With r²SCAN+U, we obtain for the strontium chromium fluoride Sr2CrF8 [C2/m] a hole eff. mass (c direction) of 4.9 m0. With r²SCAN+rVV10, we obtain for Cr1 F4 O2 [P-1] a hole effective mass along a direction 4° from [111] of 4.0 m0. Calculations on Hf1 O5 S1 [Pnma] with r²SCAN yield a m_h* (∥ b) of 0.61 m0. With r²SCAN, we obtain for Sr4PdIr2O9 [P1] a m* of holes at 12° from the c-axis of 7.2 m0, a hole effective mass m_h* at 11° from the (100) normal of 15 m0 and a hole effective mass at 6° from the normal to the ac plane of 25 m0.